r²SCAN gives Dy5NiPb3 (P63/mcm) (remark: 4f levels left out) an energy above the hull (EAH) of 15 meV atom⁻¹, a N(E_F) of 0.75 per eV per atom, a bare Sommerfeld coefficient of 16.02 mJ/(mol K²), a ρ_calc of 10.32 g/cc and a formation energy per atom including spin-orbit coupling of -0.677 eV/atom. r²SCAN predicts that FeCrTa2 (No. 225) has an energy above the hull (EAH) of 54 meV atom⁻¹, an atomization energy per atom of 6.01 eV/atom, a N(E_F) of 0.33 per eV per atom, a bare Sommerfeld coefficient of 3.12 mJ/(mol K²), a ρ_calc of 13.69 g/cc and a formation energy per atom including spin-orbit coupling of -0.009 eV/atom. r²SCAN predicts that HfAgAu (I4mm) has an energy above the hull (EAH) of 75 meV atom⁻¹, an atomization energy per atom of 4.53 eV/atom, a N(E_F) of 0.29 per eV per atom, a bare Sommerfeld coefficient of 2.04 mJ/(mol K²), a ρ_calc of 14.58 g/cc and a formation energy per atom including spin-orbit coupling of -0.334 eV/atom. r²SCAN gives PdSrP2 (No. 63) an energy above the hull (EAH) of 69 meV atom⁻¹, an atomization energy per atom of 4.04 eV/atom, a N(E_F) of 0.30 per eV per atom, a bare Sommerfeld coefficient of 2.84 mJ/(mol K²) and a ρ_calc of 5.40 g/cc. r²SCAN gives Pu4AgO12 (No. 12) an energy above the hull (EAH) of 91 meV atom⁻¹, an atomization energy per atom of 5.40 eV/atom, a N(E_F) of 0.07 per eV per atom, a bare Sommerfeld coefficient of 2.7 mJ/(mol K²), a ρ_calc of 7.49 g/cc and a formation energy per atom including spin-orbit coupling of -2.536 eV/atom. r²SCAN gives Rh2NiZr3 (No. 65) an energy above the hull (EAH) of 95 meV atom⁻¹, an atomization energy per atom of 6.07 eV/atom, a N(E_F) of 0.97 per eV per atom, a bare Sommerfeld coefficient of 13.74 mJ/(mol K²) and a ρ_calc of 8.65 g/cc. r²SCAN predicts that Hf4RhN2 (Cmcm) has an energy above the hull (EAH) of 26 meV atom⁻¹, an atomization energy per atom of 7.19 eV/atom, a N(E_F) of 0.39 per eV per atom, a bare Sommerfeld coefficient of 6.37 mJ/(mol K²), a ρ_calc of 13.4 g/cc and a formation energy per atom including spin-orbit coupling of -1.405 eV/atom. r²SCAN gives AlZnZrSc (No. 99) an energy above the hull (EAH) of 52 meV atom⁻¹, an atomization energy per atom of 4.12 eV/atom, a N(E_F) of 0.30 per eV per atom, a bare Sommerfeld coefficient of 2.84 mJ/(mol K²) and a ρ_calc of 5.06 g/cc.